First-principles data

D022 Al3Ti
functional: PW91
unit-cell volume: 128.2 Å³
number of formula units Z: 2

F6GeLi2 (P321)
functional: r2SCAN
unit-cell volume (Z = 3): 277.0 Å³

manganese gallium germanide MnGaGe (P4/nmm)
functional: r2SCAN
unit-cell volume (Z = 2): 97.32 Å³
volume per atom: 16.22 Å³

thallium lanthanum cadmium selenide TlLaCd3Se5 (R3m)
functional: r2SCAN+rVV10
unit-cell volume (hexagonal axes): 892.5 Å³
number of atoms in the cell: 30
volume per atom: 29.75 Å³

CSi3 (R3m)
functional: PBEsol
unit-cell volume (hexagonal axes, Z = 3): 169.8 Å³

Sr2NiCuP2 (Amm2)
functional: r2SCAN
unit-cell volume: 243.0 Å³
number of atoms in the cell: 12

rhombohedral Sb
functional: HSEsol
unit-cell volume (hexagonal axes): 177.7 Å³
number of atoms in the cell: 6

Sr2CdSn3 (Cm)
functional: HSE06
unit-cell volume (Z = 2): 365.2 Å³
volume per atom: 30.44 Å³